Calculations on TiCu3Te3Se [R3m] with r2SCAN+rVV10 yield a volume of the unit cell (hexagonal axes) of 582.0 Å³, a number of formula units Z of 3 and a volume per atom of 24.25 Å³.
With r2SCAN+rVV10, we obtain for Y3AlGeO8 [Cm] a volume of the unit cell (Z = 2) of 334.5 Å³.